Computed values

## NaCuS (P63/mmc)
r²SCAN results
unit cell volume (6 atoms): 105.6 Å³

## Zn6Ga12Al (R-3)
r²SCAN results
volume of the conventional unit cell (hexagonal axes): 1004 Å³
number of formula units Z: 3